Computed values

| Crystal | Symmetry | Case | Theory | Remark | Result |
|---|---|---|---|---|---|
| intermetallic TbCuAl2 | Cmcm, orthorhombic | - | r2SCAN | - | ρ_calc 6.34 g/cm3; ΔE vs. competing phases 37 meV atom⁻¹; total density of states (TDOS) at E_F 0.32 per eV per atom |
| NaGeSbO5 | C2/c | at 600 K | r2SCAN | - | third- to second-order force ratio F_3/F_2 in percent at classical thermal displacements 21; percentage contribution of four-phonon processes to the scattering of heat-carrying phonons 32; percentage of κ_lat carried by phonon coherences 32 |
| Ta3MoAsP3 | Amm2, orthorhombic | vanadium substitutional on Mo, 25% V | r2SCAN+SOC | - | density of electronic states g(E) within roughly 0.4 eV on either side of the Fermi level 0.305 states/eV per atom |
| CaAuInAl | C2/m | - | r2SCAN | - | bulk modulus B_0 70 GPa |
| Ba2Ti4O9F2 | C2/m, monoclinic | F-on-O antisite defect (FO), site 4i at 0.12 0 0.35 | r2SCAN with HSE06 band edges | further charges may be stable | number of unpaired electrons in the +1 charge state 0.00; number of unpaired electrons in the 0 charge state 1 |
| intermetallic Y3ScAl4(100) surface | P4/mmm, tetragonal | top layer a half-occupied layer of Al, then Y3Sc | r2SCAN | - | average surface energy of the two slab faces 1.45 J/m²; mean direction-averaged surface stress (tensile positive) 0.6 N/m |
| CaV0.125Sn0.875O3 | Pnma, orthorhombic | random-alloy phase | HSE06 | - | calculated E_g 2.90 eV |
| intermetallic TaWPd6 | Pmm2, orthorhombic | - | r2SCAN | - | atomic volume 15.0 Å³ per atom |
| strontium gold fluoride SrAu2F8 | I-4, tetragonal | - | HSE06 | - | calculated E_g 4.72 eV |
| lithium barium copper antimonide LiBa2CuSb2 | P-6m2, hexagonal | - | PBEsol | - | wavenumber of the lowest-lying optical phonon at the Brillouin zone centre (negative if imaginary) 67.49 cm^-1 |
| barium tin sulfide Ba4SnS5 | I4, tetragonal | - | r2SCAN+rVV10 | - | atomic volume 31.3 Å³ per atom |
| AgMg2AlSe4 | I-42m | Al on Mg's site, in the growth that favours it most | r2SCAN+rVV10 with HSE06 band edges | - | midgap formation energy 0.36 eV |